Simulation summary

formula  space group  theory  result
KAu3S2  P63mc  HSEsol  volume of the conventional unit cell 334.4 Å³; number of formula units Z 2
Sc6Ni12Cu6Ga14Ge  R3  DFT (r2SCAN)  unit cell volume (hexagonal axes) 1604 Å³; number of atoms in the cell 117; volume per atom 13.71 Å³
Zr2N2S  P-3m1  PET-OMAD-S (machine-learned potential)  unit cell volume (Z = 1) 71.01 Å³
Ag7Sn  P-6m2  r2SCAN+rVV10  conventional cell volume (Z = 1) 141.0 Å³
AgAl  P2/m  r2SCAN+SOC  cell volume V 98.36 Å³; number of formula units Z 3; volume per atom 16.39 Å³
Ni5Sn  R32  DFT (PBEsol)  volume of the conventional unit cell (hexagonal axes) 211.6 Å³; number of atoms in the cell 18
Cs2Ag2TiSe4  P42/mcm  DFT (PBE)  unit cell volume (Z = 2) 573.5 Å³
BaGe2O5  C2/c  DFT (r2SCAN)  volume of the unit cell (96 atoms) 1603 Å³